Simulation summary

crystal; symmetry; method; remark; result
Cd4Se3S; #215; PBE; -; "unit-cell volume 230.8 Å³; number of formula units Z 1"
TaWReS6; #8; SevenNet-0+D3(BJ) (machine-learned potential); -; "cell volume (18 atoms) 315.0 Å³; volume per atom 17.50 Å³"
HfNb3C4; #65; r²SCAN; -; "volume of the unit cell 184.4 Å³; number of atoms in the cell 16"
Al2(BO3)F3; #150; r²SCAN; -; unit cell volume (Z = 1) 78.03 Å³
ScHf; #187; r²SCAN; -; "volume of the unit cell 46.38 Å³; number of formula units Z 1"
VPd6Zn; P4/mmm; r²SCAN; -; "volume of the unit cell 115.7 Å³; number of formula units Z 1"
CaCrO2; P4/mmm; TPSS; not the ground state; "volume of the conventional unit cell 48.20 Å³; number of atoms in the cell 4"
KMo2O6F; #15; r²SCAN; -; unit cell volume (40 atoms) 550.0 Å³
Ag2MgAlS4; #82; r²SCAN; -; conventional cell volume (16 atoms) 353.9 Å³
LuSc3CS3; #38; r²SCAN; -; "cell volume (Z = 2) 273.9 Å³; volume per atom 17.12 Å³"
Tb3Cu4Sn4; #71; r2SCAN+rVV10; -; "volume of the conventional unit cell 446.4 Å³; number of formula units Z 2"
TiZr4S3Se7; #156; optB88-vdW; -; unit cell volume (15 atoms) 366.8 Å³
AuAlSiSe4; #82; AM05; -; "unit-cell volume 333.3 Å³; number of formula units Z 2"
CaPdCd; #62; PET-OMat-S (machine-learned potential); -; unit cell volume (12 atoms) 276.3 Å³
LiGd2SiB3O10; #2; r²SCAN; -; "conventional cell volume 327.1 Å³; number of atoms in the cell 34"
LaPdSi2; Cmcm; PBEsol; -; "cell volume V (Z = 4) 306.2 Å³; volume per atom 19.14 Å³"